{"compound": "Sr5Mo2N7", "space_group": "P-1", "method": "r²SCAN", "effective mass of electrons (20° from the normal to the a–c plane) [m₀]": 1.2, "CB effective mass me* at 20° from the a* direction [m₀]": 1.8, "electron m* at 10° relative to the c axis [m₀]": 3.3}
{"compound": "CdYbK2As2", "space_group": "No. 115", "method": "r2SCAN+rVV10", "electron effective mass in the ab plane [m₀]": 0.53, "electron effective mass along c [m₀]": 0.62}